Computed values

HfTiO4 (P-1), O vacancy, site 2i at 0.29 0.04 0.38
functional: r2SCAN with HSE06 band edges
remark: further charges may be stable
zero phonon line (hole capture at charge +1): 3.43 eV
relaxation energy (hole capture at charge +1): 1.03 eV
mean phonon energy (hole capture at charge +1): 60 meV
lower bound on the Huang Rhys factor (hole capture at charge +1): 17.3
classical barrier to nonradiative capture (hole capture at charge +1): 1.39 eV
emission peak if radiative (hole capture at charge +1): 2.40 eV

YAG (Y3Al5O12) (Ia-3d), Cr on Y's site
functional: DFT-HSE06
remark: further charges may be stable
zero phonon line (hole capture at charge -1): 3.84 eV
relaxation energy (hole capture at charge -1): 1.64 eV
mean phonon energy (hole capture at charge -1): 51 meV
lower bound on the Huang Rhys factor (hole capture at charge -1): 32.5
classical barrier to nonradiative capture (hole capture at charge -1): 0.74 eV
emission peak if radiative (hole capture at charge -1): 2.20 eV

NbYO4 (No. 12), vacancy on the Y sublattice (V_Y)
functional: r2SCAN with HSE06 band edges
remark: By its imaginary polar vibration the perfect crystal would distort at 0 K, and these numbers are for the undistorted form
zero phonon line (electron capture at charge +1): 3.06 eV

C6H4Ag2N8 (No. 33), vacancy on the H sublattice (V_H), Wyckoff site 4a, x = 0.15, y = 0.78, z = 0.26
functional: r2SCAN+rVV10 with HSE06 band edges
zero phonon line (electron capture at charge 0): 1.43 eV
relaxation energy (electron capture at charge 0): 0.92 eV
mean phonon energy (electron capture at charge 0): 37 meV
classical barrier to nonradiative capture (electron capture at charge 0): 0.07 eV

Mo3Sc2O12 (No. 60), F on the O site (F_O), Wyckoff position 8d at (0.17, 0.36, 0.2)
functional: r2SCAN with HSE06 band edges
remark: further charges may be stable
zero phonon line (hole capture at charge 0): 4.09 eV
mean phonon energy (hole capture at charge 0): 91 meV
emission peak if radiative (hole capture at charge 0): 2.97 eV

ZnCaOS (No. 186), vanadium on the Zn site
functional: r2SCAN with HSE06 band edges
remark: further charges may be stable
zero phonon line (hole capture at charge 0): 2.64 eV

Be2MgTe3 (No. 9), Te self-interstitial (Te_i)
functional: r2SCAN+rVV10 with HSE06 band edges
zero phonon line (hole capture at charge -1): 2.01 eV
relaxation energy (hole capture at charge -1): 0.40 eV
emission peak if radiative (hole capture at charge -1): 1.61 eV
emission width at 300 K (hole capture at charge -1): 0.36 eV

GaYBa2Te5 (No. 36), Fe on the Ga site (Fe_Ga)
functional: r2SCAN+rVV10 with HSE06 band edges
zero phonon line (hole capture at charge -1): 0.83 eV
relaxation energy (hole capture at charge -1): 0.22 eV
mean phonon energy (hole capture at charge -1): 16 meV
lower bound on the Huang Rhys factor (hole capture at charge -1): 14.0
classical barrier to nonradiative capture (hole capture at charge -1): 0.42 eV
emission peak if radiative (hole capture at charge -1): 0.61 eV